Simulation summary

With DFT (r2SCAN), we obtain for hexagonal Y$_{2}$MgN in #194 a modulus of rigidity of 34.5 GPa, a tensile modulus of 88.1 GPa, a Poisson's coefficient ν of 0.27, a density ρ of 4.06 g/cm3, an inverse volume compressibility of 64.5 GPa and an elastic anisotropy (universal index) of 1.9. With r2SCAN+rVV10, we obtain for NiCo2Te6 in P-31m an intensity reflection coefficient at 450 nm of 55 %, an intensity reflection coefficient at 550 nm of 55 %, an intensity reflection coefficient at 633 nm of 54 % and an intensity reflection coefficient at 650 nm of 54 %. With DFT (r2SCAN), we obtain for trigonal Pd$_{2}$InGa$_{2}$ in #164 a C$_{abs}$/V of a small sphere in water (400–700 nm) of 14 μm²/μm³ and a C$_{abs}$/V of a small sphere in water (700–1350 nm) of 6.7 μm²/μm³. With r2SCAN+rVV10, we obtain for rhombohedral Sr$_{2}$LaN$_{2}$ in #166 an intensity reflection coefficient at 450 nm of 25 %, an intensity reflection coefficient at 550 nm of 24 %, an intensity reflection coefficient at 633 nm of 24 % and an intensity reflection coefficient at 650 nm of 24 %. With r2SCAN+rVV10, we obtain for triclinic La$_{6}$CrGe$_{2}$Se$_{14}$ in #1 an effective electron mass at 19° to the [110] direction of 1.7 m_e, a m$_{e}$* (27° from [100]) of 2.1 m_e and a m$_{e}$* at 10° from c of 3.9 m_e. With HSEsol, we obtain for MnRu5Ga4 in P4/mmm (on the lattice of MnCo5Ga4) a calculated E$_{gap}$ of 0.00 eV. Calculations on triclinic C$_{20}$H$_{20}$CoN$_{6}$O$_{10}$ in #2 with r2SCAN+rVV10 yield an electron effective mass for density of states calculations of 8.2 m_e, a conduction-band effective DOS at 300 K of 5.9e+20 per cm³, a spacing of the two lowest conduction bands in the spin channel of the CBM of 0.02 eV, an exchange splitting between the conduction band minima of the two spin channels of 0.00 eV, a hole density-of-states effective mass of 11 m_e and a N$_{V}$ (300 K) of 9.4e+20 per cm³. Calculations on CaB2C6 in Fmm2 with DFT (r2SCAN) yield a constant-volume specific heat (Cv, 298 K) of 0.736 kJ/(kg K).